{"formula": "FeCuAs2O6", "sg": "R3", "xc": "HSE06", "remark": "doubtful", "net magnetic moment μ [Bohr magnetons per atom]": 0.30}
{"formula": "Ti2MoAl3", "sg": "Cmmm", "xc": "r2SCAN", "mean atomic volume [Å³/atom]": 15.6}
{"formula": "CaLaPtCu", "sg": "Amm2", "xc": "HSE12s", "average DOS within approximately ±0.2 eV of the Fermi level [states/eV per atom]": 0.582, "⟨v_F⟩ [10⁵ m/s]": 4.061}
{"formula": "Cd8Te7Se", "sg": "F-43m", "xc": "r2SCAN+rVV10", "specific heat capacity at 300 K [kJ/(kg K)]": 0.208}
{"formula": "Rh4InGa3", "sg": "I4/mmm", "xc": "r2SCAN", "Rh-site V_zz [×10²¹ V/m²]": 1.96, "EFG asymmetry (Rh)": 0.44, "In-site V_zz [×10²¹ V/m²]": -3.37, "EFG asymmetry (In)": 0.00, "In NQCC (absolute value) [MHz]": 62.9, "highest In NQR frequency [MHz]": 10.5}
{"formula": "Ta3RuCN3", "sg": "Pm", "xc": "PBEsol", "frequency of the lowest Γ-point optical mode (negative values denote imaginary frequencies) [1/cm]": 135.9}
{"formula": "Na14Mg2Te9", "sg": "P-3", "case": "Co on Mg's site, in the growth that favours it most", "xc": "r2SCAN+rVV10 with HSE06 band edges", "E_f(q = +2, E_F = E_VBM) [eV]": 0.66, "E_f(q = +1, E_F = E_VBM) [eV]": 0.35, "E_f(q = 0, E_F = E_VBM) [eV]": 0.71, "E_f(q = -1, E_F = E_VBM) [eV]": 3.27}
{"formula": "VNb3", "sg": "P4/mmm", "xc": "WC", "mean atomic volume [Å³/atom]": 16.5}
{"formula": "SrGe2O5", "sg": "Cmce", "xc": "r2SCAN", "Sr phonon band center [1/cm]": 119, "Ge phonon band center [1/cm]": 292, "O phonon band center [1/cm]": 477}
{"formula": "Mn4RuGa5", "sg": "P4/mmm", "xc": "r2SCAN", "formation energy per atom [eV/atom]": -0.22}
{"formula": "ScNi2Sb (11-20) surface", "sg": "P63/mmc", "case": "10.5 Å slab", "xc": "HSE06", "remark": "doubtful: it includes the strain energy of another functional's geometry", "surface energy γ [J/m2]": 1.50}
{"formula": "BGO (bismuth germanate)", "xc": "r2SCAN", "remark": "signs depend on the cell's orientation", "piezoelectric coefficient d14 [pC/N]": -0.8, "measured": "piezoelectric coefficient d14 = 0.87 pC/N (cubic -43m, single crystal)"}
{"formula": "Cs2HgSe2", "sg": "Pbam", "case": "p-type transport", "xc": "HSE06 + spin-orbit coupling", "maximum PF/τ at 300 K [×10¹⁰ W/(m K² s)]": 10, "maximum PF/τ at 600 K [×10¹⁰ W/(m K² s)]": 19, "maximum PF/τ at 900 K [×10¹⁰ W/(m K² s)]": 25}
{"formula": "ScHf4Al", "sg": "C2/m", "xc": "r2SCAN", "real dielectric function ε_1(633 nm)": -3.4, "absorptive part ε_2 of the complex permittivity for 633 nm light": 21}
{"formula": "Bi2WO4(TeO3)2", "sg": "C2/c", "case": "p-type transport", "xc": "r2SCAN + spin-orbit coupling", "S at carrier concentration 1e+18 cm⁻³ and T = 300 K [μV K⁻¹]": 578, "S at carrier concentration 1e+19 cm⁻³ and T = 300 K [μV K⁻¹]": 382, "S at carrier concentration 1e+20 cm⁻³ and T = 300 K [μV K⁻¹]": 196, "S at carrier concentration 1e+21 cm⁻³ and T = 300 K [μV K⁻¹]": 73}
{"formula": "Na2Ba4Tc2O11", "sg": "Amm2", "xc": "HSE06", "calculated smallest valence-to-conduction band separation at the same k-point [eV]": 1.47}
{"formula": "MgNiIn", "sg": "I4mm", "xc": "RPA@r2SCAN", "formation energy per atom [eV/atom]": -0.15}
{"formula": "NbMnP (100) surface", "sg": "Pnma", "case": "terminated by a half layer of P, with P beneath", "xc": "r2SCAN", "WF [eV]": 4.85}
{"formula": "Sr2PdH4", "sg": "I4/mmm", "xc": "HSE06", "remark": "doubtful: it includes the strain energy of another functional's geometry", "formation energy per atom [eV/atom]": -0.62}
{"formula": "CdLa2MnO6", "sg": "R-3", "xc": "PBEsol", "formation energy per atom [eV/atom]": -2.54}
{"formula": "ScTlCu2O4", "sg": "P-3m1", "case": "(1,1) superlattice", "xc": "LAK", "average DOS within approximately ±0.4 eV of the Fermi level [states/eV per atom]": 0.324}
{"formula": "CaAlSbO", "sg": "P63mc", "xc": "PBEsol", "remark": "doubtful", "one-third of the trace of the high-frequency dielectric tensor": 8.139, "mean phonon thermal conductivity κ_ph at a temperature of 300 K [W/(m·K)]": 3.033, "lattice thermal conductivity perpendicular to the c axis at 300 K [W/(m·K)]": 3.088, "c-axis lattice thermal conductivity at 300 K [W/(m·K)]": 2.921, "Tr(κ_L)/3 at 300 K with zero isotopic mass variance [W/(m·K)]": 3.041, "orientationally averaged refractive index in the long-wavelength limit": 2.853}
{"formula": "La2InGaTe5", "sg": "Cmc21", "xc": "r2SCAN+rVV10", "4s-projected electron count per Ga site in the occupied bands": 1.2, "occupied Ga 4s band centre relative to E_F [eV]": -7.20, "4p-projected electron count per Ga site in the occupied bands": 1.8, "5s-projected electron count per Te site in the occupied bands": 1.7, "occupied Te 5s band centre relative to E_F [eV]": -11.64, "5p-projected electron count per Te site in the occupied bands": 4.4}
{"formula": "Ag2NiMnO4", "sg": "P2/m", "xc": "r2SCAN+U", "μ_0M_s [T]": 0.00, "energetic preference for ferromagnetism over the lowest-lying alternative ordering [meV per magnetic atom]": -24}
{"formula": "Fe4Co3", "sg": "R-3m", "case": "(11-20) surface", "xc": "r2SCAN", "r²SCAN ΔE_ads(F) [eV]": -1.259}
{"formula": "MnCu14In", "sg": "Amm2", "xc": "r2SCAN", "mean atomic volume [Å³/atom]": 12.3}
{"formula": "Y2Ru3Sn5", "sg": "Ibam", "xc": "r2SCAN", "mean atomic volume [Å³/atom]": 21.4}
{"formula": "Mg2CrSbO6", "sg": "P21/m", "xc": "r2SCAN+U", "net magnetic moment μ [Bohr magnetons per atom]": 0.30}
{"formula": "Ba2AgIn3Ge4", "sg": "P-4m2", "xc": "r2SCAN", "average interband ε₂ between 800 and 2500 nm": 22}
{"formula": "Rb2IF5", "sg": "P-1", "xc": "r2SCAN shifted to the HSE06 gap", "refractive index n (λ → ∞)": 1.54, "high-frequency dielectric constant": 2.36, "real refractive index (589 nm)": 1.56, "long-wavelength birefringence": 0.184, "birefringence at a wavelength of 589 nm": 0.196, "Abbe number": 38}
{"formula": "Co9Se8", "sg": "Fm-3m", "xc": "r2SCAN", "d ln μ/d ln V of the magnetic moment μ": 3.89, "inverse volume compressibility [GPa]": 51.1}
{"formula": "amorphous Si2N2O", "case": "V on Si's site", "xc": "HSE06", "remark": "this method failed its lab check in oxides; a learned potential made the glass", "σ[ε(+1/0)] over sites, level referenced to the VBM [eV]": 0.49, "σ[ε(0/-1)] over sites, level referenced to the VBM [eV]": 0.58, "σ[ε(-1/-2)] over sites, level referenced to the VBM [eV]": 0.69}